- Ag2SiTe2Se (space group Cmc21): DFT-r2SCAN volume of the unit cell (Z = 4) 682.1 Å³, volume per atom 28.42 Å³
- CoNiAg (space group No. 156): DFT-PBEsol unit-cell volume 37.92 Å³, number of formula units Z 1
- Mn2BiTe (space group I4/mmm): DFT-r2SCAN unit-cell volume 501.0 Å³, number of atoms in the cell 16, volume per atom 31.31 Å³
- KInS$_2$ (space group No. 92): DFT-r2SCAN conventional cell volume 454.2 Å³, number of atoms in the cell 16
- ScInAlN$_3$ (space group No. 44): PET-OMAD-S (machine-learned potential) volume of the conventional unit cell (Z = 2) 129.0 Å³
- ordered Mg$_{0.5}$Hg$_{0.5}$Te (space group No. 43): DFT (LDA) volume of the unit cell 1064 Å³, number of atoms in the cell 32
- ordered W$_{0.25}$Mo$_{0.75}$SeI (space group No. 160): optB86b-vdW unit cell volume (hexagonal axes, 36 atoms) 869.0 Å³, volume per atom 24.14 Å³
- Cu$_3$Sn$_4$ (space group No. 12): HSE12 unit-cell volume 279.0 Å³, number of formula units Z 2
- LaMnO3 (space group R-3c): r2SCAN+U unit cell volume (hexagonal axes, 30 atoms) 362.4 Å³
- TlIn$_2$TaCl$_8$ (space group No. 2): r2SCAN+rVV10 volume of the unit cell (12 atoms) 353.9 Å³
- Nb$_2$WTiC$_4$ (space group No. 156): DFT-r2SCAN unit-cell volume 88.51 Å³, number of formula units Z 1
- Sn$_7$C (space group No. 215): PET-MAD-S 1.6 (machine-learned potential) conventional cell volume (Z = 1) 235.9 Å³, volume per atom 29.49 Å³
- Cu$_5$Al$_2$Si (space group No. 139): DFT-r2SCAN unit cell volume (16 atoms) 197.9 Å³
- Zn$_3$PIBr$_2$ (space group No. 6): r2SCAN+rVV10 cell volume V (7 atoms) 187.6 Å³, volume per atom 26.80 Å³
- Rb3MoO3F3 (space group R3): DFT-r2SCAN volume of the unit cell (hexagonal axes, 30 atoms) 569.4 Å³
- Ag2RhCu (space group P4mm): MS1 volume of the unit cell 58.96 Å³, number of formula units Z 1